Computed values

We ran r²SCAN+rVV10 on BaPdCl6 in C2/c and found that its E_form is -1.54 eV/atom. We ran r2SCAN meta-GGA on NiAu₂Zn₅ in I4/mmm, tetragonal and found that its reflectance at 450 nm is 59 %, its reflectance at 550 nm is 55 %, its reflectance at 633 nm is 56 % and its reflectance at 650 nm is 59 %. When Ba₂BiInS₅ in Cmc2₁, orthorhombic (geometry optimized at the r²SCAN+rVV10 level) is calculated with PBE0, the theoretical smallest valence-to-conduction band separation at the same k-point is 3.43 eV. We ran r²SCAN with spin–orbit coupling on Hf₂Mn₂Al in P4/mbm, tetragonal and found that its Mn orbital moment for magnetization along the a axis is -0.012 μB. When Cu₃Au₂Zn₃ in Pmmm, orthorhombic is calculated with r2SCAN meta-GGA (remark: metallic, and in good metals electrons carry most of the heat), the B/G is 3.71, the longitudinal speed of sound is 4.05 km/s, the shear sound velocity is 1.80 km/s, the average sound speed v_avg is 2.03 km/s, the Debye temp. is 252 K and the glass limit of κ_lat is 0.74 W/(m·K). When ZnGa₂S₄ (zinc thiogallate) in I-42m, tetragonal is calculated with r2SCAN meta-GGA, the electron effective mass m* is 0.25 mₑ. When C6H16Cl2N2O3 in P21 is calculated with r²SCAN+rVV10, the energy above the convex hull is 155 meV atom⁻¹, the crystal binding energy relative to isolated atoms is 4.09 eV/atom and the crystallographic density D_x is 1.59 g/cm³. When interstitial Si in chalcopyrite MgSiAs2 in I-42d is calculated with r²SCAN with HSE06 band edges (remark: further charges may be stable), the zero-phonon transition energy for electron capture by the q = +2 defect is 1.16 eV, the relaxation energy for electron capture in charge state +2 is 0.56 eV, the mean phonon energy ħω for electron capture at q = +2 is 14 meV, the lower-bound Huang-Rhys factor for capture of an electron by the defect with charge +2 is 41.6, the classical barrier height E_b for radiationless electron capture at defect charge +2 is 0.16 eV and the PL peak position for radiative electron capture by the +2 charge state is 0.60 eV. We ran r2SCAN meta-GGA on Na₅PS₄Cl₂ in Amm2, orthorhombic and found that its number of 3p electrons per phosphorus atom in filled states is 2.8, its number of 3p electrons per sulfur atom in filled states is 4.9, its centroid of the occupied S 3p PDOS (E_VBM = 0) is -1.81 eV, its number of 3p electrons per chlorine atom in filled states is 5.8 and its centroid of the occupied Cl 3p PDOS (E_VBM = 0) is -2.57 eV. We ran r²SCAN with HSE06 band edges on Zn on S's site in AgZnPS4 in Pna21 (site 4a at 0.11 0.75 0.33, in the growth that favours it most) and found that its formation energy at the VBM for charge state -2 is 7.30 eV and its formation energy at the VBM for charge state -3 is 10.76 eV. When YCu₃S₃ in P-31m, trigonal is calculated with r²SCAN shifted to the HSE06 gap, the theoretical absorption edge offset above E_g is 0.46 eV, the optical absorption edge at 10 μm⁻¹ (direct transitions only) is 2.89 eV, the absorption coefficient at 589 nm from direct transitions is 0.00 per μm and the photovoltaic efficiency limit of a 0.5 μm film from direct optical transitions is 7.8 %. We ran r²SCAN with spin–orbit coupling on electrons in Mg2HfTiN4 in P2/m (remark: The undoped crystal's own electrons and holes change the coefficient by 10 μV/K or more up to 10¹⁸ per cm³ at 900 K, and the second set's often at heavier doping and lower temperature too. Those values hang on the gap, and on giving electrons and holes the same relaxation time. r2SCAN usually makes a gap too narrow. HSE06 gives these bands a gap of 1.54 eV) and found that its (S²σ/τ)_max at room temperature subject to abs(S) ≥ 100 μV/K is 9.4 ×10¹⁰ W/(m K² s). We ran r2SCAN meta-GGA on ordered In₀.₇₅Al₀.₂₅P₀.₂₅As₀.₇₅ in R3m, rhombohedral and found that its minimum optical phonon frequency ω_min at the Γ point (imaginary modes negative) is 38.87 cm^-1. We ran r²SCAN+rVV10 on Ag3BiTe4 in Pmn21 and found that its compression modulus is 40 GPa. We ran r2SCAN meta-GGA on Ba3O2(PO4) in Cm and found that its average Bader volume of Ba is 26.3 Å^3, its average Bader volume of P is 3.0 Å^3 and its average Bader volume of O is 18.2 Å^3. When Ga₂VBr₈ in C2/m, monoclinic is calculated with r²SCAN+U+rVV10, the centroid of the occupied Br 4p PDOS (E_VBM = 0) is -2.65 eV. We ran r2SCAN meta-GGA on Ti₆C₄Bi in Cmcm, orthorhombic and found that its principal component of the electric field gradient at the bismuth site is 29.2 ×10²¹ V/m², its bismuth electric field gradient (EFG) asymmetry parameter is 0.35, its magnitude of the Bi quadrupole coupling constant is 298 MHz and its highest Bi NQR frequency is 49.1 MHz. We ran r²SCAN+rVV10 with HSE06 band edges on cubic AlAs (111)A on top of orthorhombic Ag₃PSe₄ (010) and found that its VBO (film − the substrate) is 0.54 eV and its CBO (film − the substrate) is 1.20 eV. Experiment gives Zn2SnO4 (Fd-3m) an electron mass of 0.23 m_e. We ran r2SCAN meta-GGA on Zn₂SnO₄ (zinc orthostannate) in Cmmm, orthorhombic and found that its a-axis electron effective mass is 0.21 mₑ, its m_e* along b is 0.21 mₑ and its m_e* along c is 0.23 mₑ. Experiment gives Al2SiO4F2 (Pnma) a density of 3.54 g/cm³ (topaz, natural, some OH for F). When fluor-topaz (Al₂SiO₄F₂) is calculated with r2SCAN meta-GGA, the energy above the convex hull is 0.0 meV atom⁻¹, the crystal binding energy relative to isolated atoms is 6.20 eV/atom and the crystallographic density D_x is 3.56 g/cm³. We ran r2SCAN meta-GGA on Ca₂PtCu₄Ge₃ in P-4m2, tetragonal and found that its N(E_F) including spin-orbit coupling is 0.37 per eV per atom. When F replacing O in BaTiO₃ (BTO) in C222₁, orthorhombic (4b site (0, 0.52, 0.25), under growth conditions most favorable to the defect) is calculated with r²SCAN with HSE06 band edges (remark: further charges may be stable), the ΔH_f (E_F = E_VBM + E_g/2) is -1.79 eV. When Y2MnRh4P3 in P-4m2 is calculated with r2SCAN meta-GGA, the elastic tensor component C11 is 246 GPa, the elastic tensor component C12 is 117 GPa, the elastic tensor component C13 is 140 GPa, the elastic tensor component C33 is 229 GPa, the elastic tensor component C44 is 69.0 GPa and the elastic tensor component C66 is 84.0 GPa. When Tl₃La in contact with amorphous HfO₂ is calculated with r2SCAN meta-GGA (remark: a learned potential made the glass; this method failed a lab check: effective work function on HfO₂), the effective work function (EWF) is 3.397 eV.